Calculated properties

Calculations on calcium-ferrite-type CaGa2O4 with a fit to the RPA's screening (on r²SCAN's bands) yield a screening parameter of 1.49 Å⁻¹.